Simulation summary

Compound; Symmetry; System; experiment; Functional; Remark; Result
Pb2MgZnSe4; No. 47; -; -; r²SCAN; -; "D_calc 6.773 g/cm3; average nearest-neighbor distance 2.917 Å; cell parameter a 4.147 Å; b lattice parameter 5.843 Å; unit-cell edge length c 8.296 Å; mean Mg-site bond distance (CN = 6) 2.944 Å"
Pb3In4O12; No. 146; -; -; r²SCAN; -; "D_calc 8.58 g/cm3; energy relative to competing phases 19 meV atom⁻¹; energy of cohesion 4.16 eV atom⁻¹"
MnCr6VTe12; No. 149; -; -; r²SCAN; -; "D_calc 6.25 g/cm3; energy relative to competing phases -6 meV atom⁻¹; energy of cohesion 3.30 eV atom⁻¹; total density of states (TDOS) at EF 0.17 per eV per atom"
Ni5Pd30B4; No. 87; -; -; GGA-PBEsol; -; "D_calc 11.18 g/cm3; energy relative to competing phases 20 meV atom⁻¹; total density of states (TDOS) at EF 0.78 per eV per atom"
Mg2Pd3In3; R-3m; -; -; MS2; -; "D_calc 7.46 g/cm3; total density of states (TDOS) at EF 0.40 per eV per atom"
amorphous Hf57Si35Mg8 oxide; -; -; -; r2SCAN+rVV10; a learned potential made the glass; material density 6.38 g/cm3
CsAu; No. 63; no spin; CsAu (CsCl type, Pm-3m): density = 7.065 g/cm³; r²SCAN; -; "D_calc 6.83 g/cm3; energy of cohesion 2.41 eV atom⁻¹"
Ca2PaP3; No. 12; -; -; r²SCAN; -; "D_calc 4.62 g/cm3; energy relative to competing phases -141 meV atom⁻¹; energy of cohesion 4.93 eV atom⁻¹"
full-Heusler TiRu2Si; -; +0.5% uniaxial strain along [110]; -; r²SCAN; -; "D_calc 8.678 g/cm3; average nearest-neighbor distance 2.579 Å; distance from ruthenium to the closest atom in its first coordination shell 2.579 Å; longest Ru bond length in the first coordination shell 2.592 Å; avg. transverse strain εT -0.136 %"
Ag3ScGeO5; P2/c; -; -; r²SCAN; -; "D_calc 6.60 g/cm3; energy relative to competing phases 44 meV atom⁻¹; energy of cohesion 4.62 eV atom⁻¹"
Co3Zn3Ge4; No. 229; -; -; r²SCAN; -; "D_calc 7.67 g/cm3; energy of cohesion 3.34 eV atom⁻¹; total density of states (TDOS) at EF 0.279 per eV per atom"
SrAlSi5O2N7; No. 1; -; -; r2SCAN+rVV10; -; "D_calc 3.30 g/cm3; energy relative to competing phases 30 meV atom⁻¹; energy of cohesion 6.11 eV atom⁻¹"